Calculated properties

crystal & space group & theory & density [g/cm³] & energy above competing phases [meV/atom] & cohesive energy [eV/atom] & states at Fermi level [per eV per atom] \\
\hline
tetragonal Ca$_{2}$Be$_{4}$Ge$_{3}$B$_{6}$ & #123 & GGA-PBE & 3.46 & 102 & 4.68 & 0.13 \\
tetragonal NaCa$_{4}$Mg$_{4}$In & #83 & r2SCAN meta-GGA & 2.19 & 88 & 2.00 & 0.62 \\